DFT results

formula & symmetry & functional & remark & result \\
\hline
intermetallic Zr$_2$AuAg & Pmmm & DFT (PBEsol) & - & unit cell volume 75.69 Å³; number of formula units Z 1 \\
YNi$_2$Si$_2$ (yttrium nickel silicide) & I4/mmm & DFT (PBE) & - & unit cell volume (Z = 2) 150.4 Å³ \\
2H-AlCuO$_2$ & - & DFT (PBE) & - & unit cell volume (8 atoms) 82.77 Å³; volume per atom 10.35 Å³ \\
HgCr2Se4 & Fd-3m & r²SCAN+D3 & D3 may have made this false & unit cell volume 1245 Å³; number of formula units Z 8 \\